First-principles data

BaNi2In [P6_3/mmc]; DFT-r2SCAN; bulk modulus 60 GPa
AgCuCdSnSe3S [P1]; DFT-PBEsol; bulk modulus 60 GPa
CaTaB4 [P6/mmm]; DFT-r2SCAN; bulk modulus 200 GPa
TlPrTe2 [R-3m]; r2SCAN+rVV10; bulk modulus 34 GPa
Ni6Cu2N [Fm-3m]; DFT-r2SCAN; bulk modulus 216 GPa
Au7Sn [C2/m]; DFT-r2SCAN; bulk modulus 133 GPa
C5H10ErNO8 [P2_1]; r2SCAN+rVV10; bulk modulus 43 GPa
Ca3Al2Sb4 [C2/c]; r2SCAN+rVV10; bulk modulus 42 GPa
Cu3MoO6 [Pa-3]; r2SCAN+U; bulk modulus 129 GPa
Ca2YTe3 [Immm]; r2SCAN+rVV10; bulk modulus 50 GPa
Ca2(BO3)Cl [P2_1/c]; DFT-r2SCAN; bulk modulus 69 GPa
Ti2NbSi2 [P4/mbm]; DFT-PBEsol; bulk modulus 170 GPa
Ni2ZnGe [Fm-3m]; DFT-r2SCAN; bulk modulus 177 GPa
TmGaO3 [P63cm]; DFT-r2SCAN; bulk modulus 186 GPa
BaCa2Bi2 [P-3m1]; PBEsol+D3(BJ); bulk modulus 32 GPa
TiCo3 [I4/mmm]; CHGNet 0.3.0 (machine-learned potential); bulk modulus 154 GPa